[PBEsol+DMFT] Fe3Al2 (space group Fdd2, No. 43): electronic heat capacity coefficient γ = 61.80 mJ/(mol K²)
[r2SCAN+U] SrLaCoFeO6 (space group Cm, No. 8): vibrational entropy (50 K) = 13 J/(mol K), vibrational entropy (100 K) = 51 J/(mol K), vibrational entropy (200 K) = 139 J/(mol K), vibrational entropy (298 K) = 214 J/(mol K), vibrational entropy (600 K) = 370 J/(mol K), vibrational entropy (1000 K) = 493 J/(mol K)
[DFT-r2SCAN] Sc4RhCu3 (space group Pmmm, No. 47): energy above hull = 8 meV/atom, cohesive energy = 4.62 eV/atom, states at Fermi level = 0.69 per eV per atom, unenhanced Sommerfeld coefficient = 13.04 mJ/(mol K²), density = 5.83 g/cm³
[DFT-r2SCAN] YAm2O6 (space group Immm, No. 71): energy above hull = 0.0 meV/atom, cohesive energy = 6.02 eV/atom, states at Fermi level = 0.44 per eV per atom, unenhanced Sommerfeld coefficient = 9.45 mJ/(mol K²), density = 9.75 g/cm³, formation energy with spin-orbit coupling = -3.259 eV/atom
[PBEsol+DMFT] CoNi5 (space group P2/m, No. 10), (100)-plane biaxial strain: +1.5%: electronic heat capacity coefficient γ = 142.38 mJ/(mol K²)
[DFT-r2SCAN] LaIn6Bi (space group Cmmm, No. 65): cohesive energy = 2.80 eV/atom, states at Fermi level = 0.51 per eV per atom, unenhanced Sommerfeld coefficient = 9.68 mJ/(mol K²), density = 7.70 g/cm³, formation energy with spin-orbit coupling = -0.223 eV/atom
[r2SCAN, harmonic, at constant volume] CsRbGa2TaO5(AsO4) (space group P2_1, No. 4): harmonic heat capacity at 298 K by r2SCAN = 288 J/(mol K)
[DFT-r2SCAN] ScAlN2 (space group Pmmm): lowest optical phonon at the zone centre (negative if imaginary) = 102.0 cm⁻¹, mean linear thermal expansion coefficient at 300 K = 9.396 10⁻⁶/K, mean Grüneisen parameter at 300 K = 2.230, heat capacity at constant pressure at 300 K = 72.64 J/(mol K), entropy at 298.15 K = 56.56 J/(mol K)
[PBEsol+DMFT] Cr3Si-type Ti3Pt, under 3 GPa: electronic heat capacity coefficient γ = 15.128 mJ/(mol K²)
[DFT-r2SCAN] Sr3In4 (space group Immm, No. 71): energy above hull = 33 meV/atom, cohesive energy = 2.70 eV/atom, states at Fermi level = 0.42 per eV per atom, unenhanced Sommerfeld coefficient = 6.93 mJ/(mol K²), density = 5.12 g/cm³
[DFT-r2SCAN] Pd3PtS4 (space group Fmmm, No. 69): mean linear thermal expansion coefficient at 300 K = 4.486 10⁻⁶/K, mean Grüneisen parameter at 300 K = 0.770, heat capacity at constant pressure at 300 K = 175.44 J/(mol K), entropy at 298.15 K = 223.36 J/(mol K)
[DFT-r2SCAN] Ca6In2O (space group Fm-3m, No. 225): energy above hull = 46 meV/atom, cohesive energy = 3.24 eV/atom, states at Fermi level = 0.50 per eV per atom, unenhanced Sommerfeld coefficient = 10.53 mJ/(mol K²), density = 3.28 g/cm³
[DFT-r2SCAN] InGa5 (space group P4/mmm, No. 123): energy above hull = 135 meV/atom, cohesive energy = 2.63 eV/atom, states at Fermi level = 0.38 per eV per atom, unenhanced Sommerfeld coefficient = 5.34 mJ/(mol K²), density = 6.66 g/cm³
[DFT-r2SCAN] CaNiRuB2 (space group I-4m2, No. 119): energy above hull = 0.0 meV/atom, cohesive energy = 5.54 eV/atom, states at Fermi level = 0.14 per eV per atom, unenhanced Sommerfeld coefficient = 1.60 mJ/(mol K²), density = 5.36 g/cm³
[DFT-r2SCAN] Eu5Ru2O12 (space group C2/m, No. 12): vibrational entropy (50 K) = 28 J/(mol K), vibrational entropy (100 K) = 103 J/(mol K), vibrational entropy (200 K) = 268 J/(mol K), vibrational entropy (298 K) = 408 J/(mol K), vibrational entropy (600 K) = 701 J/(mol K), vibrational entropy (1000 K) = 935 J/(mol K)
[DFT-r2SCAN] RhPd2In3 (space group P4/mmm, No. 123): energy above hull = 14 meV/atom, cohesive energy = 4.01 eV/atom, states at Fermi level = 0.42 per eV per atom, unenhanced Sommerfeld coefficient = 5.88 mJ/(mol K²), density = 10.67 g/cm³